Calculations on SiO2 (Ibam) (at 6 GPa) with PBEsol+D3(BJ) yield a lowest optical phonon at the zone centre (negative if imaginary) of 228.4 cm⁻¹. With GFN1-xTB (tight binding), we obtain for In$_{3}$GaP$_{4}$ (P3m1) a lowest optical phonon at the zone centre (negative if imaginary) of 40.17 cm⁻¹. Calculations on Mo$_{3}$WN$_{4}$ (P$\bar{6}$m2) (-0.8% [11$\bar{2}$0] uniaxial strain) with PET-OMat-S (machine-learned potential) yield a lowest optical phonon at the zone centre (negative if imaginary) of 126.7 cm⁻¹. Calculations on HfPdAgSn (F$\bar{4}$3m) (at the lattice parameters of HfPdAgAl) with HSE06 hybrid DFT yield a lowest optical phonon at the zone centre (negative if imaginary) of 122.6 cm⁻¹. With HSE06 hybrid DFT, we obtain for FePdRhGe (F$\bar{4}$3m) (remark: doubtful: the run may have ended in a false, metastable or unconverged electronic or spin state) a lowest optical phonon at the zone centre (negative if imaginary) of -290.5 cm⁻¹. Calculations on W$_{2}$Ta$_{3}$ (C2/m) (at the lattice parameters of Nb$_{2}$Ta$_{3}$) with r2SCAN meta-GGA yield a lowest optical phonon at the zone centre (negative if imaginary) of 97.14 cm⁻¹. With PET-OMAD-S (machine-learned potential), we obtain for ZrCu$_{2}$Ge (Fm$\bar{3}$m) a lowest optical phonon at the zone centre (negative if imaginary) of 132.0 cm⁻¹. Calculations on Zr3NbPd8 (C2/m) with DFT (PBEsol) yield a lowest optical phonon at the zone centre (negative if imaginary) of -25.07 cm⁻¹.